Simulation summary

| Compound | Space group | System | Theory | Result |
|---|---|---|---|---|
| americium arsenate (AmAsO$_4$) | I4$_1$/a, tetragonal | - | DFT-HSE06 | calculated VBM–CBM gap 3.56 eV |
| TiFe4Cu | F-43m | - | DFT-r2SCAN | magnetization 1.32 T; Fermi-level spin polarization -72 % |
| C$_9$H$_{15}$NO$_7$ | Cc, monoclinic | - | r2SCAN+rVV10 | nitrogen 2p occupation number per atom 3.6; mean energy of the filled nitrogen 2p states measured from the valence band edge -7.45 eV |
| InIr$_8$ | I4/mmm, tetragonal | (100) surface plane, t$_{film}$ = 8.2 Å | DFT-HSE06 | N(E) within ~0.2 eV of E$_F$ 0.905 states/eV per atom |